Compound  Space group  Theory  Remark  Result
Ba3Ti2O7  Fmm2  DFT (r2SCAN)  signs depend on the cell's orientation  piezoelectric constant e<sub>15</sub> -3.71 C/m²; piezoelectric constant e<sub>24</sub> -0.13 C/m²; piezoelectric constant e<sub>31</sub> -2.46 C/m²; piezoelectric constant e<sub>32</sub> -0.32 C/m²; piezoelectric constant e<sub>33</sub> -3.62 C/m²
aluminium telluride  Cc  r2SCAN+rVV10 and r2SCAN  signs depend on the cell's orientation  piezoelectric constant e<sub>11</sub> -0.15 C/m²; piezoelectric constant e<sub>12</sub> 0.08 C/m²; piezoelectric constant e<sub>13</sub> 0.00 C/m²; piezoelectric constant e<sub>15</sub> -0.07 C/m²; piezoelectric constant e<sub>24</sub> 0.03 C/m²; piezoelectric constant e<sub>26</sub> 0.05 C/m²
zinc beryllium telluride ZnBeTe<sub>2</sub>  Cm  r2SCAN+rVV10 and r2SCAN  signs depend on the cell's orientation  piezoelectric constant e<sub>11</sub> -0.10 C/m²; piezoelectric constant e<sub>12</sub> 0.04 C/m²; piezoelectric constant e<sub>13</sub> 0.07 C/m²; piezoelectric constant e<sub>15</sub> -0.04 C/m²; piezoelectric constant e<sub>24</sub> 0.12 C/m²; piezoelectric constant e<sub>26</sub> 0.06 C/m²
Fe(CO<sub>3</sub>)(O<sub>2</sub>)  P1  r2SCAN+U+rVV10 and HSE06  signs depend on the cell's orientation  piezoelectric constant e<sub>21</sub> 0.44 C/m²; piezoelectric constant e<sub>22</sub> 0.87 C/m²; piezoelectric constant e<sub>23</sub> -0.22 C/m²; piezoelectric constant e<sub>24</sub> 0.02 C/m²; piezoelectric constant e<sub>25</sub> 0.05 C/m²; piezoelectric constant e<sub>26</sub> -0.05 C/m²
magnesium manganese vanadium fluoride MgMnVF<sub>6</sub>  P4<sub>2</sub>nm  r2SCAN+U and HSE06  signs depend on the cell's orientation  piezoelectric constant e<sub>15</sub> 0.02 C/m²; piezoelectric constant e<sub>31</sub> 0.04 C/m²; piezoelectric constant e<sub>33</sub> -0.08 C/m²
chalcopyrite cadmium silicon arsenide  -  DFT (r2SCAN)  signs depend on the cell's orientation  piezoelectric constant e<sub>14</sub> 0.14 C/m²; piezoelectric constant e<sub>36</sub> -0.11 C/m²
lanthanum bismuth vanadium oxide LaBiV<sub>2</sub>O<sub>8</sub>  I-4m2  DFT (r2SCAN)  signs depend on the cell's orientation  piezoelectric constant e<sub>15</sub> 0.74 C/m²; piezoelectric constant e<sub>31</sub> 1.62 C/m²
Ga2TeSeS  Cc  r2SCAN+rVV10 and r2SCAN  signs depend on the cell's orientation  piezoelectric constant e<sub>11</sub> 0.21 C/m²; piezoelectric constant e<sub>12</sub> 0.10 C/m²; piezoelectric constant e<sub>13</sub> -0.05 C/m²; piezoelectric constant e<sub>15</sub> 0.09 C/m²; piezoelectric constant e<sub>24</sub> 0.11 C/m²; piezoelectric constant e<sub>26</sub> 0.06 C/m²
CaMnOSe  Cmc2<sub>1</sub>  r2SCAN and HSE06  signs depend on the cell's orientation  piezoelectric constant e<sub>15</sub> -0.27 C/m²; piezoelectric constant e<sub>24</sub> -0.34 C/m²; piezoelectric constant e<sub>31</sub> -0.15 C/m²; piezoelectric constant e<sub>32</sub> -0.25 C/m²; piezoelectric constant e<sub>33</sub> 0.15 C/m²
Zn<sub>3</sub>GeTe<sub>2</sub>F<sub>6</sub>  C2  DFT (r2SCAN)  signs depend on the cell's orientation  piezoelectric constant e<sub>14</sub> 0.20 C/m²; piezoelectric constant e<sub>16</sub> 0.31 C/m²; piezoelectric constant e<sub>21</sub> 0.32 C/m²; piezoelectric constant e<sub>22</sub> -0.05 C/m²; piezoelectric constant e<sub>23</sub> -0.03 C/m²; piezoelectric constant e<sub>25</sub> 0.09 C/m²
Na3MoO3N  Pmn21  DFT (r2SCAN)  signs depend on the cell's orientation  piezoelectric constant e<sub>15</sub> 0.16 C/m²; piezoelectric constant e<sub>24</sub> 0.19 C/m²; piezoelectric constant e<sub>31</sub> 0.29 C/m²; piezoelectric constant e<sub>32</sub> 0.23 C/m²; piezoelectric constant e<sub>33</sub> -0.71 C/m²
Li2In2GeS6  Cc  DFT (r2SCAN)  signs depend on the cell's orientation  piezoelectric constant e<sub>31</sub> 0.07 C/m²; piezoelectric constant e<sub>32</sub> 0.06 C/m²; piezoelectric constant e<sub>33</sub> -0.24 C/m²; piezoelectric constant e<sub>35</sub> -0.04 C/m²